DFT results

According to DFT-HSE06, a nearest-neighbor Ti_Si–Cl_C pair in 4H-SiC (remark: another spin is within 0.1 eV) has a net spin moment (charge +1) of 2 μB, a net spin moment (charge 0) of 1 μB and a net spin moment (charge -1) of 2 μB.
At the DFT-HSE06 level, MnCl₂ [P3̄m1, #164] shows a sizes of the largest moments within atomic spheres (Mn) of 4.51 μB.
According to r2SCAN+U, LuCoO₃ [P6₃cm, #185] has a bulk modulus of 169 GPa.
According to r2SCAN+rVV10, Tl₃Mg₂NpSe₆ [C2/m, #12] has a volume of 26.4 Å³ per atom.
At the DFT-r2SCAN level, Ti2Ir5GaB2 [P4/mbm] shows a net moment of 0.00 μB per atom.
According to r2SCAN with HSE06 band edges, Fᵢ in zinc-blende Ge₀.₅Si₀.₅ (optimal growth conditions for forming the defect) has a formation energy with Fermi level at valence band top (charge -1) of 2.76 eV.
At the r2SCAN+U level, CsMnF₄·2H₂O [C2/c, #15] shows a hole mass (at 13° from the normal to the ab plane) of 10 m_e, a hole mass (at 13° from a) of 17 m_e and a hole mass (along b) of 31 m_e.
At the DFT-r2SCAN level, PdZn₂ [C2/c, #15] shows a unscreened plasma energy of free electrons of 6.55 eV, a least unscreened plasma energy over polarisations of 5.09 eV, a lowest plasmon of 11.68 eV, a plasmonic quality −ε1/ε2 at 633 nm of 0.47, a sunlight absorbed by an opaque piece of 33 % and a daylight through a 10 nm film of 26 %.